formula, symmetry, theory, result
CaNiTa₂N₄, "Cmcm, no. 63", r2SCAN meta-GGA, volume of the unit cell (Z = 4) 355.5 Å³
Sc5TeSe4, Immm, r2SCAN meta-GGA, cell volume 427.8 Å³; number of atoms in the cell 20